First-principles data

Task: estimate the r2SCAN result for tetragonal SrNa2P4O12 [P4/nbm, tetragonal] (at a temperature of 300 K).
Answer: phonon thermal diffusivity Dph 0.96 mm²/s and volumetric specific heat at constant volume 2.15 MJ/(m³ K)